TaRu2Zn in P4/mmm, tetragonal / DFT (r2SCAN) / unit-cell volume (Z = 1) 58.04 Å³
NiMn2Se4 in Fd-3m, cubic / DFT-PBE (remark: doubtful) / unit-cell volume (56 atoms) 1094 Å³
Ni4Nb4Ge7 in I4/mmm, tetragonal / DFT-PBE / unit-cell volume 877.2 Å³ / number of formula units Z 4 / volume per atom 14.62 Å³
MnCo in Pmma, orthorhombic / DFT (r2SCAN) / unit-cell volume (4 atoms) 40.24 Å³ / volume per atom 10.06 Å³
cobalt monoboride (CoB) in Pnma, orthorhombic / MS2 / unit-cell volume 60.88 Å³ / number of formula units Z 4
Nb4SiC3 MAX phase / DFT (r2SCAN) / unit-cell volume (Z = 2) 201.4 Å³
NaLiTe2 in P6_3/mmc, hexagonal / DFT (LDA) / unit-cell volume 211.0 Å³ / number of formula units Z 2
beryllium hydride (BeH2) in I-42d, tetragonal / DFT (r2SCAN) / unit-cell volume 96.96 Å³ / number of atoms in the cell 12 / volume per atom 8.080 Å³
NaErCdF6 in P3 / DFT (r2SCAN) / unit-cell volume (9 atoms) 105.8 Å³
HfTiSSe3 in C2/m, monoclinic / r2SCAN+D3(BJ) / unit-cell volume 549.1 Å³ / number of formula units Z 4
BaAc2O4 in I-42d, tetragonal / DFT (r2SCAN) / unit-cell volume 492.8 Å³ / number of atoms in the cell 28 / volume per atom 17.60 Å³
NbSi in P6_3/mmc, hexagonal / DFT (r2SCAN) / unit-cell volume (Z = 2) 64.21 Å³ / volume per atom 16.05 Å³